Simulation summary

* Ba₂CuTeO₆ [C2/m]: r2SCAN+U cell volume V (40 atoms) 569.2 Å³, volume per atom 14.23 Å³
* UFe4C4 [I4/m]: r2SCAN (remark: doubtful) volume of the conventional unit cell (18 atoms) 185.1 Å³
* BaSrAu2Si4P6 [Pm]: HISS volume of the unit cell 320.2 Å³, number of formula units Z 1, volume per atom 22.87 Å³
* barium iron tantalum oxide Ba₂FeTaO₆ [Fm-3m]: HSE06 (remark: not the ground state) volume of the unit cell 530.9 Å³, number of atoms in the cell 40
* Hf₂SnS₅Se [P3m1]: r2SCAN+D3(BJ) volume of the unit cell (9 atoms) 206.1 Å³
* CaSn(CO₃)₂ [P2₁]: r2SCAN conventional cell volume (20 atoms) 256.8 Å³
* cubic perovskite PbZrO₃: r2SCAN conventional cell volume 71.95 Å³, number of formula units Z 1, volume per atom 14.39 Å³
* InGa5TeSe5 [Cm]: r2SCAN+D3(BJ) volume of the unit cell 635.5 Å³, number of atoms in the cell 24
* Mn₂TaAs₂F₃ [Cm]: r2SCAN+rVV10 unit cell volume 260.3 Å³, number of atoms in the cell 16, volume per atom 16.27 Å³
* LaIr3Zn2 [P6/mmm]: r2SCAN unit cell volume 104.4 Å³, number of atoms in the cell 6
* Y₃NiLiCuAl₃ [P-62c]: PET-OMat-S (machine-learned potential) unit cell volume 349.2 Å³, number of formula units Z 2
* BaFeMo2O8 [C2/m]: r2SCAN+U volume of the conventional unit cell (24 atoms) 410.4 Å³